Ba2H3NO6 (P-62m) was studied in WC, where its unit-cell volume equals 153.0 Å³ and its number of formula units Z equals 1.
Al2Cu2Pd2ZrMg (P-4m2) was studied in r2SCAN, where its unit-cell volume equals 122.1 Å³, its number of atoms in the cell equals 8 and its volume per atom equals 15.26 Å³.
InSrBa2O (P4/mmm) was studied in MS-PBEl, where its unit-cell volume equals 161.9 Å³, its number of atoms in the cell equals 5 and its volume per atom equals 32.37 Å³.
Within HSE06, SiC (P6_3) is found to have a unit-cell volume (Z = 38) of 791.2 Å³.
Within LDA, In (Im-3m) is found to have a unit-cell volume (2 atoms) of 48.97 Å³.
CoMgC4N4Se4 (I-4) was studied in PBEsol, where its unit-cell volume equals 589.2 Å³ and its number of atoms in the cell equals 28.
sulvanite-type Cu3TaS4 (P-43m) was studied in PBE, where its unit-cell volume (Z = 1) equals 172.5 Å³.
YLi2Rb3F9 (P-3m1) was studied in r2SCAN, where its unit-cell volume (15 atoms) equals 225.6 Å³ and its volume per atom equals 15.04 Å³.